Computed values

Within DFT (LDA), InGaTe3 (P2_1/m, monoclinic) is found to have an energy of formation of -0.21 eV per atom.
Ti2Si (P6_3/mmc, hexagonal) was studied in DFT-r2SCAN, where its plasma frequency equals 0.79 eV, its rms Fermi velocity equals 2.20 ×10⁵ m/s, its resistivity times mean free path equals 187 ×10⁻¹⁶ Ω m², its lowest plasma frequency equals 0.69 eV, its highest plasma frequency equals 0.95 eV and its resistivity times mean free path along best axis equals 138 ×10⁻¹⁶ Ω m².
Y8AuSe4S3 (R-3m) was studied in DFT-r2SCAN, where its mean Bader charge (Y) equals 1.74 e, its mean Bader charge (Au) equals -2.41 e, its mean Bader charge (Se) equals -1.57 e and its mean Bader charge (S) equals -1.74 e.
rhombohedral C60 polymer (C) was studied in DFT-HSE06, where its calculated least direct gap equals 1.45 eV. Experimentally, C (diamond, Fd-3m) has a smallest direct gap of 7.12 eV (natural diamond, onset of direct absorption, optical absorption).